Simulation summary

La₃PtGe₂ (space group Pnma) by DFT (r2SCAN) -> unit-cell volume 653.5 Å³, number of atoms in the cell 24
Cd₂SeTe (space group P3m1) by Stillinger-Weber (force field) -> unit cell volume (4 atoms) 122.9 Å³
In₂GaAs₃ (space group P3m1) by DFT (r2SCAN) -> unit cell volume 159.5 Å³, number of formula units Z 1
Ga₃B₂SbN₃As₃ (space group P31m) by DFT (PBEsol) -> conventional cell volume 176.4 Å³, number of formula units Z 1
HfVW (space group Imma) by PET-OMat-S (machine-learned potential) -> cell volume (Z = 4) 207.7 Å³, volume per atom 17.31 Å³
KAsSe2 (space group Cc) by DFT (PBE) -> unit-cell volume 1096 Å³, number of formula units Z 8
Fr2MoCuI6 (space group Fm-3m) by PBEsol+U (remark: not the ground state) -> unit cell volume (40 atoms) 1437 Å³, volume per atom 35.93 Å³
Sr₂NiVO₆ (space group P4/mmm) by PET-OMat-S (machine-learned potential) -> volume of the conventional unit cell (10 atoms) 118.9 Å³, volume per atom 11.89 Å³